Computed values

## SrCuBSe3 [Cmcm]
HSE results
total magnetic moment per formula unit: 0.00 μB

## Li₃V₃NbO₈ [R3̄m]
PBE+U results
remark: not the ground state
total magnetic moment per formula unit: 6.99 μB

## Pd₃Ga₄ [R3̄m]
r²SCAN results
total magnetic moment per formula unit: 0.00 μB

## NiAuGa₄ [P4/mmm]
r²SCAN results
total magnetic moment per formula unit: 0.00 μB